Simulation summary

1. P63/mmc Be(0001) on P-3m1 HfTe2(0001): r2SCAN+rVV10 W_sep 0.344 J/m^2, shortest interfacial contact distance 2.95 Å, work function of Be minus that of HfTe₂ 0.569 eV
2. YCuS₂ (001) (Pnma) with a Co₂MnGe (111) (Fm-3m) overlayer: r2SCAN+rVV10 (remark: this method failed a lab check: work of separation) W_sep 1.65 J/m^2
3. LaNi₂ (110) (Fd-3m) with a Sn (101) (I4₁/amd) overlayer: r2SCAN+rVV10 W_sep 2.39 J/m^2, shortest interfacial contact distance 2.52 Å, work function of Sn minus that of LaNi₂ 1.71 eV
4. NbB (111) (Cmcm) with an YSi (111) (Cmcm) overlayer: r2SCAN+rVV10 W_sep 3.10 J/m^2, shortest interfacial contact distance 2.05 Å, work function of YSi minus that of NbB -0.566 eV